Simulation summary

Calculations on a random solid solution of Ba₀.₃₈₁Pb₀.₆₁₉TiO₃ (P4mm, #99) with HSE yield a theoretical band gap including spin-orbit coupling of 3.28 eV, a theoretical smallest direct gap of 3.71 eV and a theoretical band gap bowing parameter of 1.43 eV.
Calculations on Mg₆Ba₂Si₂Ge (Cm, #8) with v2-sregTM yield a near-Fermi-level density of states (DOS, window half-width ≈ 0.4 eV) of 0.386 states/eV per atom.
Calculations on CaS (100) deposited on GaP (100), lattice match 2 with r2SCAN+rVV10 yield an interface separation energy of 0.838 J m-2, a closest atomic contact across the interface of 2.52 angstrom and an interface dipole potential step ΔV of -1.34 eV.
With r²SCAN, we obtain for K₂N₂O₅ (P1, #1) an E_above_hull of 17 meV atom⁻¹, an E_coh per atom of 3.84 eV/atom and a volumetric mass density of 2.06 g cm⁻³.
Calculations on RbHIBr (Pm) with r2SCAN+rVV10 yield a nearest-neighbour H–Br distance of 1.63 angstrom, a nearest-neighbour H–I distance of 2.01 angstrom and a nearest-neighbour Rb–Br distance of 3.55 angstrom.
In experiments on GaAs (phase not stated), the band gap is 1.42 eV (crystalline material). With HSE, we obtain for GaAs (P42/mnm) a theoretical bandgap energy of 1.36 eV.
Calculations on Ru₅NbZr₄ (P4/mmm, #123) with r²SCAN yield an elastic stiffness constant C11 of 337 GPa, an elastic stiffness constant C12 of 138 GPa, an elastic stiffness constant C13 of 130 GPa, an elastic stiffness constant C33 of 352 GPa, an elastic stiffness constant C44 of 69.0 GPa and an elastic stiffness constant C66 of 68.5 GPa.
With r²SCAN, we obtain for Pd9CuIn2 (P4/mmm) a bare plasma frequency ωpl of 3.85 eV, an RMS Fermi velocity of 3.30 ×10⁵ m/s, a bulk resistivity × electron mean free path of 13.7 ×10⁻¹⁶ Ω m², a smallest principal plasma frequency of 3.50 eV, an ωp,max of 4.02 eV and a figure of merit ρλ along the optimal transport axis of 13.2 ×10⁻¹⁶ Ω m².
Calculations on C8H8N6NiS2 (P21/c) with r2SCAN+rVV10 yield an unsigned quadrupole coupling constant (QCC) of S of 35.4 MHz and a highest S NQR frequency of 17.8 MHz.
Calculations on free holes in Hg₂SO₄ (P2/c, #13) with HSE06+SOC yield a S (300 K, doping 1e+18 cm⁻³) of 423 μV/K, a S (300 K, doping 1e+19 cm⁻³) of 231 μV/K, a S (300 K, doping 1e+20 cm⁻³) of 81 μV/K and a S (300 K, doping 1e+21 cm⁻³) of 25 μV/K.
With r²SCAN, we obtain for BaAgSn (Imm2) an E_form of -0.58 eV/atom.
With r²SCAN, we obtain for AgGeSb₂ (I4̄2d, #122) an E_form of 0.15 eV/atom.
Calculations on C6H12N2O7P2 (P-1) with r2SCAN+rVV10 yield an elastic stiffness constant C11 of 81.3 GPa, an elastic stiffness constant C12 of 26.8 GPa, an elastic stiffness constant C13 of 9.6 GPa, an elastic stiffness constant C22 of 51.1 GPa, an elastic stiffness constant C23 of 9.8 GPa and an elastic stiffness constant C33 of 51.4 GPa.
With r²SCAN, we obtain for AlBa₃HO₄ (Pnma, #62) an E_above_hull of 0.0 meV atom⁻¹, an E_coh per atom of 5.31 eV/atom and a volumetric mass density of 5.39 g cm⁻³.
Calculations on Ga₂Hf₅C₃ (R3̄m, #166) (at 4 GPa) with GGA-PBEsol yield a lowest zone-centre optic mode frequency (negative when imaginary) of 50.04 cm-1.
With r2SCAN+rVV10, we obtain for 1T''-VTe₂ (remark: the magnetic order is undecided) a largest site-resolved magnetic moment of 1.78 μ_B, a net magnetization of 0.22 T, a modulus of the electron spin polarization P(EF) of 48 % and an energy by which FM order is favored over the best competing order of 3.4 meV per magnetic atom.
Calculations on a-In-Al-Si-Sn-O (cation ratio In:Al:Si:Sn = 36:27:23:14) with r2SCAN+rVV10 (remark: a learned potential made the glass) yield a gravimetric density of 4.731 g cm⁻³, an E of 96.815 GPa, an average cation CN of 4.907, an avg. bond length of 1.947 angstrom and a per-atom formation energy of -2.409 eV/atom.
Calculations on ScCu on AlN (0001) with r2SCAN with HSE06 band edges (remark: this method failed its lab check) yield an n-type barrier height of 3.01 eV and a p-type barrier height of 2.60 eV.
Calculations on ZnCdHg₂S₄ (I4̄2m, #121) with HSE yield a theoretical bandgap energy of 1.37 eV.
With HISS, we obtain for FePd4Au (Pmmm) (spins parallel) a theoretical bandgap energy of 0.00 eV.
With r2SCAN with HSE06 band edges, we obtain for a Ce_{Hf} center in TiHfO₄ (P1̄, #2) (remark: further charges may be stable) a 0–0 transition energy for hole capture starting from charge state -1 of 3.49 eV, a reorganization energy for hole capture by the q = -1 defect of 0.63 eV, a mean energy of the phonons coupled to hole capture by a centre of charge -1 of 78 meV, a lower bound on the Huang–Rhys factor S for hole capture in charge state -1 of 8.0, a classical barrier for nonradiative hole capture in charge state -1 of 3.26 eV and a vertical emission energy for radiative hole capture by the -1 state of 2.86 eV.
Calculations on La3NiAlS7 (P63) with r²SCAN yield a per-atom electron population of the occupied La(5d) states of 1.7, a per-atom electron population of the occupied La(4f) states of 0.2, a lanthanum 4f band centre (filled states only, valence band top at zero) of -1.55 eV, a per-atom electron population of the occupied Ni(3d) states of 8.5, a nickel 3d band centre (filled states only, valence band top at zero) of -2.13 eV and a per-atom electron population of the occupied Al(3p) states of 1.6.
Calculations on FeMgB₁₄ (Imma, #74) with r²SCAN yield an average Bader volume of Mg of 5.7 Å^3, an average Bader volume of Fe of 8.5 Å^3 and an average Bader volume of B of 7.8 Å^3.
Calculations on In12GeBi3 (P4/mmm) with r²SCAN yield a bare plasma frequency ωpl of 7.19 eV, an RMS Fermi velocity of 11.0 ×10⁵ m/s, a bulk resistivity × electron mean free path of 11.1 ×10⁻¹⁶ Ω m², a smallest principal plasma frequency of 7.09 eV, an ωp,max of 7.38 eV and a figure of merit ρλ along the optimal transport axis of 11.1 ×10⁻¹⁶ Ω m².